Computed values

With r2SCAN+U+rVV10, we obtain for AgMnH2Cl8 (space group #12) a maximum spin moment within an atomic sphere of 3.13 Bohr magnetons.